Calculated properties

crystal  space group  theory  energy above hull [meV/atom]  cohesive energy [eV/atom]  states at Fermi level [per eV per atom]  unenhanced Sommerfeld coefficient [mJ/(mol K²)]  density [g/cm³]
La₂CoGe₃  Fmmm  DFT-r2SCAN  8  4.78  0.21  2.94  6.81